First-principles data

Task: estimate the DFT (r2SCAN) result for Rb3ReO5 [P-3].
Answer: magnetic moment 0.00 μB/formula unit

Q: What does r²SCAN+rVV10 give for Sn2NbTe6 [Pcc2]?
A: The magnetic moment is 0.00 μB/formula unit.

Q: What does DFT (r2SCAN) give for monoclinic Ag6 F9 V2 [#15] (remark: the magnetic order is undecided)?
A: The magnetic moment is 3.40 μB/formula unit.

Task: estimate the r²SCAN+rVV10 result for Sn2TeO7 [P21212].
Answer: magnetic moment 0.00 μB/formula unit

Task: estimate the r²SCAN+U result for tetragonal terbium chromate(V) (TbCrO₄) [#88] (remark: 4f moments left out; the magnetic order is undecided).
Answer: magnetic moment 0.00 μB/formula unit

Q: What does r²SCAN+U give for LiMn3O3F [Amm2]?
A: The magnetic moment is 0.00 μB/formula unit.

Q: What does DFT (r2SCAN) give for tetragonal Ga5 Mo2 [#127]?
A: The magnetic moment is 0.00 μB/formula unit.

Q: What does DFT (r2SCAN) give for tetragonal Hf3 O10 Sr4 [#139]?
A: The magnetic moment is 0.00 μB/formula unit.

Task: estimate the HSE12s result for rhombohedral Ag1 Gd1 O2 [#166] (remark: other calculations of this phase find no net moment).
Answer: magnetic moment 7.0 μB/formula unit

Q: What does DFT (PBEsol) give for monoclinic sodium metaborate (NaBO₂) [#14]?
A: The magnetic moment is 0.00 μB/formula unit.

Q: What does DFT (r2SCAN) give for cubic Li8 O13 S3 [#226]?
A: The magnetic moment is 0.00 μB/formula unit.

Q: What does DFT (r2SCAN) give for orthorhombic K1 Mn6 O18 Sr5 [#63] (remark: the magnetic order is undecided)?
A: The magnetic moment is 0.00 μB/formula unit.